Calculated properties

crystal & symmetry & method & lowest plasmon energy ħω_p (highest-conductivity or averaged polarization) [eV] \\
\hline
SrYS₂ (strontium yttrium sulfide) & P6₃/mmc & r²SCAN, for the best-conducting or the mean polarisation & 0.95 \\
AcSn4 & Cmmm & r²SCAN, for the best-conducting or the mean polarisation & 13.39 \\